First-principles data

orthorhombic PbGe5SiC (Pmm2, No. 25) by BEEF-vdW (remark: doubtful: it includes the strain energy of another functional's geometry) => formation energy 0.41 eV/atom
rhombohedral Sr2RhNbO6 (R-3, No. 148) by r²SCAN => mean Bader basin volume (Sr) 15.8 Å³, mean Bader basin volume (Rh) 11.2 Å³, mean Bader basin volume (Nb) 8.7 Å³, mean Bader basin volume (O) 12.3 Å³
YScS (P3m1) by r²SCAN => nearest neighbours (Sc–S) 2.60 Å, nearest neighbours (Y–S) 2.75 Å
tetragonal Fe2IrO6 (P42/mnm, No. 136) by r²SCAN+U => mean Bader charge (Fe) 1.96 e, mean Bader charge (Ir) 2.26 e, mean Bader charge (O) -1.03 e